At the r²SCAN level, LaY2Ag6 (P6/mmm, hexagonal) shows an electrons per atom (filled shells, La 5d) of 2.4, a band centre from the Fermi level (filled shells, La 5d) of -2.13 eV, an electrons per atom (filled shells, La 4f) of 0.2, a band centre from the Fermi level (filled shells, La 4f) of -1.89 eV, an electrons per atom (filled shells, Y 4d) of 2.1 and a band centre from the Fermi level (filled shells, Y 4d) of -1.99 eV.
According to r²SCAN+rVV10, RbTlGeOSeS (C2/m, monoclinic) has an electrons per atom (filled shells, Ge 4s) of 0.9, a band centre from the valence band top (filled shells, Ge 4s) of -9.14 eV, an electrons per atom (filled shells, Ge 4p) of 1.3, a band centre from the valence band top (filled shells, Ge 4p) of -4.41 eV, an electrons per atom (filled shells, O 2p) of 5.0 and a band centre from the valence band top (filled shells, O 2p) of -4.01 eV.
At the r²SCAN level, Rh2MnSb (I4/mmm) shows an electrons per atom (filled shells, Sb 5p) of 3.4 and a band centre from the Fermi level (filled shells, Sb 5p) of -5.24 eV.
According to r²SCAN, Rb5AlMo4O16 (P1, triclinic) has an electrons per atom (filled shells, Rb 4p) of 6.0, a band centre from the valence band top (filled shells, Rb 4p) of -8.68 eV, an electrons per atom (filled shells, Al 3p) of 0.6, a band centre from the valence band top (filled shells, Al 3p) of -4.16 eV, an electrons per atom (filled shells, Mo 4d) of 3.5 and a band centre from the valence band top (filled shells, Mo 4d) of -3.75 eV.
At the r²SCAN level, BaCaMgGa (F-43m, cubic) shows an electrons per atom (filled shells, Ba 5p) of 6.0, a band centre from the Fermi level (filled shells, Ba 5p) of -13.63 eV, an electrons per atom (filled shells, Ga 4s) of 1.7, a band centre from the Fermi level (filled shells, Ga 4s) of -5.49 eV, an electrons per atom (filled shells, Ga 4p) of 3.4 and a band centre from the Fermi level (filled shells, Ga 4p) of -0.97 eV.
At the r²SCAN level, K3PrPm2O6 (C2/m) shows an electrons per atom (filled shells, K 3p) of 6.0, a band centre from the valence band top (filled shells, K 3p) of -12.18 eV, an electrons per atom (filled shells, Pr 5d) of 1.3, a band centre from the valence band top (filled shells, Pr 5d) of -1.44 eV, an electrons per atom (filled shells, Pm 5d) of 1.3 and a band centre from the valence band top (filled shells, Pm 5d) of -1.43 eV.
According to r²SCAN, YTi2Nb (P4/mmm, tetragonal) has an electrons per atom (filled shells, Y 4d) of 2.3, a band centre from the Fermi level (filled shells, Y 4d) of -1.12 eV, an electrons per atom (filled shells, Ti 3d) of 2.8, a band centre from the Fermi level (filled shells, Ti 3d) of -1.03 eV, an electrons per atom (filled shells, Nb 4d) of 4.5 and a band centre from the Fermi level (filled shells, Nb 4d) of -1.41 eV.
At the r²SCAN level, Li2PaCoH8 (P2/m, monoclinic) shows an electrons per atom (filled shells, Pa 6d) of 2.6, a band centre from the Fermi level (filled shells, Pa 6d) of -5.15 eV, an electrons per atom (filled shells, Pa 5f) of 1.9, a band centre from the Fermi level (filled shells, Pa 5f) of -1.39 eV, an electrons per atom (filled shells, Co 3d) of 7.9 and a band centre from the Fermi level (filled shells, Co 3d) of -3.18 eV.
According to r²SCAN, NdCrB4 (Pbam, orthorhombic) has an electrons per atom (filled shells, Nd 5d) of 2.1, a band centre from the Fermi level (filled shells, Nd 5d) of -3.73 eV, an electrons per atom (filled shells, Cr 3d) of 4.9, a band centre from the Fermi level (filled shells, Cr 3d) of -2.48 eV, an electrons per atom (filled shells, B 2p) of 2.4 and a band centre from the Fermi level (filled shells, B 2p) of -3.99 eV.
At the r²SCAN level, LaScIn6 (P4/mmm) shows an electrons per atom (filled shells, In 5s) of 1.1, a band centre from the Fermi level (filled shells, In 5s) of -5.33 eV, an electrons per atom (filled shells, In 5p) of 1.9 and a band centre from the Fermi level (filled shells, In 5p) of -2.97 eV.
According to r²SCAN, Ba2Ag2F7 (C2/m) has an electrons per atom (filled shells, Ag 4d) of 9.6, a band centre from the valence band top (filled shells, Ag 4d) of -1.92 eV, an electrons per atom (filled shells, Ba 5p) of 5.9, a band centre from the valence band top (filled shells, Ba 5p) of -10.41 eV, an electrons per atom (filled shells, F 2p) of 5.8 and a band centre from the valence band top (filled shells, F 2p) of -3.05 eV.
At the r²SCAN+rVV10 level, C7H7CuINO (P212121, orthorhombic) shows an electrons per atom (filled shells, N 2p) of 3.2, a band centre from the valence band top (filled shells, N 2p) of -5.91 eV, an electrons per atom (filled shells, H 1s) of 0.6, a band centre from the valence band top (filled shells, H 1s) of -6.97 eV, an electrons per atom (filled shells, Cu 3d) of 9.8 and a band centre from the valence band top (filled shells, Cu 3d) of -1.56 eV.